First-principles data

Q: What does PET-MAD-S 1.6 (machine-learned potential) give for cubic PbTiO3 (Pm-3m)?
A: The cell volume V (5 atoms) is 60.89 Å³ and the volume per atom is 12.18 Å³.

Task: estimate the PBEsol result for trigonal AgRe₂B₃ (P3̄m1).
Answer: cell volume V (36 atoms) 386.6 Å³

Q: What does r2SCAN+rVV10 give for orthorhombic CoSbS₃ (Pnma)?
A: The cell volume V is 368.0 Å³ and the number of atoms in the cell is 20.

Q: What does HSE06 give for hexagonal dipalladium silicide?
A: The cell volume V is 125.8 Å³ and the number of atoms in the cell is 9.

Task: estimate the r2SCAN result for orthorhombic MoWO₆ (Imma).
Answer: cell volume V 450.6 Å³ and number of formula units Z 4

Task: estimate the SevenNet-0 (machine-learned potential) result for monoclinic Co₄W₃NbGe₄ (Pm).
Answer: cell volume V (12 atoms) 165.5 Å³ and volume per atom 13.79 Å³

Task: estimate the r2SCAN result for tetragonal NbWV₆ (P4/mmm).
Answer: cell volume V (Z = 1) 113.8 Å³ and volume per atom 14.22 Å³

Q: What does optB88-vdW give for orthorhombic ScTaO₄ (scandium orthotantalate) (Cmmm)?
A: The cell volume V (12 atoms) is 144.6 Å³.

Task: estimate the r2SCAN result for trigonal Hg₅CdS₆ (P31m).
Answer: cell volume V (12 atoms) 311.4 Å³

Task: estimate the LDA result for rhombohedral Zn₃Cd₂Te₅ (R3m).
Answer: cell volume V (hexagonal axes) 892.4 Å³ and number of formula units Z 3

Q: What does r2SCAN give for tetragonal CdAlIr₄Sr₄Si₂ (I4mm)?
A: The cell volume V is 579.3 Å³, the number of atoms in the cell is 24 and the volume per atom is 24.14 Å³.

Task: estimate the HSE06 result for wolframite-type MgWO4 (P2/c).
Answer: cell volume V (Z = 2) 131.1 Å³